Computed values

inverse spinel NiFe2O4 in Imma by r²SCAN0 -> unit-cell volume (Z = 4) 286.4 Å³
Sc3SbS3 in Cm by PBEsol -> unit cell volume 430.0 Å³, number of formula units Z 2
Sc5Ni9Si7 in P-6 by r2SCAN -> unit cell volume (21 atoms) 285.4 Å³
SrMnGe2 in I-4m2 by r2SCAN -> unit cell volume (32 atoms) 706.9 Å³, volume per atom 22.09 Å³